strontium phosphinate (Sr(H<sub>2</sub>PO<sub>2</sub>)<sub>2</sub>) (space group C2/c), p-type carriers | r2SCAN+SOC | peak thermoelectric power factor per relaxation time at room temperature: 12 ×10¹⁰ W/(m K² s) | peak thermoelectric power factor per relaxation time at 600 K: 17 ×10¹⁰ W/(m K² s) | peak thermoelectric power factor per relaxation time at 900 K: 17 ×10¹⁰ W/(m K² s)
CaAcSnN<sub>3</sub> (space group Pmmn) | r²SCAN | avg. Bader charge (Ca): 1.48 e | avg. Bader charge (Ac): 2.04 e | avg. Bader charge (Sn): 1.76 e | avg. Bader charge (N): -1.76 e
FeGeF4 (space group C2/c) | r2SCAN+U+rVV10 | hull distance: 131 meV per atom | density: 4.08 g/cc
ZnNiOS (space group P6<sub>3</sub>mc) | r²SCAN | ΔE to next VB (same spin): 0.00 eV
TbTaO4 (space group P2/c), holes | r2SCAN+SOC | Seebeck coefficient α for a doping density of 1e+18/cm³ at 900 K: 805 μV K⁻¹ | Seebeck coefficient α for a doping density of 1e+19/cm³ at 900 K: 606 μV K⁻¹ | Seebeck coefficient α for a doping density of 1e+20/cm³ at 900 K: 410 μV K⁻¹ | Seebeck coefficient α for a doping density of 1e+21/cm³ at 900 K: 229 μV K⁻¹
Sc2CrC3 (space group Pbam) | r²SCAN | net spin moment: 0.18 Bohr magnetons per atom
Cs<sub>3</sub>Ag<sub>2</sub>NpBr<sub>9</sub> (space group P-3m1) | r2SCAN+U | avg. Bader charge (Cs): 0.88 e | avg. Bader charge (Ag): 0.54 e | avg. Bader charge (Np): 2.13 e | avg. Bader charge (Br): -0.65 e
B-type dysprosium(III) oxide, C-on-O substitution, on the 2a site, fractional coordinates 0, 0, 0 | r2SCAN with HSE06 band edges (remark: 4f levels left out) | (4+/3+) CTL above the VBM: 2.20 eV | (4+/3+) CTL below the CBM: 3.36 eV | (0/-) CTL above the VBM: 2.90 eV | (0/-) CTL below the CBM: 2.66 eV | (-/2-) CTL above the VBM: 3.60 eV | (-/2-) CTL below the CBM: 1.96 eV
YFeIrO<sub>6</sub> (space group P-31c) | HSE06 | ε<sub>inf</sub>: 8.40 | optical refractive index: 2.90 | birefringence magnitude: 0.079 | normal-incidence reflectivity from ε<sub>∞</sub>: 0.237 | electronic polarisability: 17.7 Å³ per formula unit
TiCuBi (space group Pmma) | r2SCAN+rVV10 | ω<sub>p</sub>: 3.79 eV | root-mean-square Fermi velocity: 4.67 ×10⁵ m/s | ρ·λ: 18.9 ×10⁻¹⁶ Ω m² | lowest plasma frequency ω<sub>p</sub>: 1.05 eV | ω<sub>p</sub>,max: 5.91 eV | figure of merit ρλ along the optimal transport axis: 8.90 ×10⁻¹⁶ Ω m²
Ba<sub>4</sub>CaCu<sub>3</sub>O<sub>9</sub> (space group Pm-3n), T/K = 300 | r²SCAN | median free path of the heat carriers: 8.1 nm | median group velocity v<sub>g</sub> of the heat carriers: 2.5 km/s | τ<sub>median</sub> of heat-conducting phonons: 3.4 ps
Ca4NiO6 (space group R-3c), Nd on Ca's site, site 18e at 0.37 0 0.25, in equilibrium with the phases into which the crystal would decompose | r2SCAN with HSE06 band edges (remark: further charges may be stable) | formation energy with the Fermi level at midgap: 0.09 eV